LDA run on Na7LiSe4 [P-43m] finished: energy of formation = -1.15 eV per atom
r2SCAN run on LuNiC2 [Amm2] finished: energy of formation = -0.41 eV per atom